AlBSb₂ (space group P3m1); SevenNet-l3i5 (machine-learned potential); unit cell volume 96.69 Å³; number of formula units Z 1
Cr₃MnP₄O₁₆ (space group Pm); PBE+U; unit cell volume 275.3 Å³; number of formula units Z 1; volume per atom 11.47 Å³
PdPbBi intermetallic (space group F4̄3m); DFT-r2SCAN; unit cell volume 312.0 Å³; number of atoms in the cell 12
Ca₄BiSe₂Cl (space group I4/mmm); DFT (LDA); unit cell volume 417.2 Å³; number of atoms in the cell 16; volume per atom 26.07 Å³
Lu₃O₄At (space group P4/mmm); PET-MAD-S 1.6 (machine-learned potential); volume of the conventional unit cell 138.2 Å³; number of formula units Z 1
YInTa₂O₈ (yttrium indium tantalum oxide) (space group P2); DFT-r2SCAN; volume of the unit cell (12 atoms) 149.9 Å³; volume per atom 12.49 Å³
GaAl₃P₃Bi (space group Cm); DFT-PBEsol; unit-cell volume (16 atoms) 364.1 Å³
Hf₃BeN (hafnium beryllium nitride) (space group Cmcm); DFT-r2SCAN; conventional cell volume (Z = 4) 307.0 Å³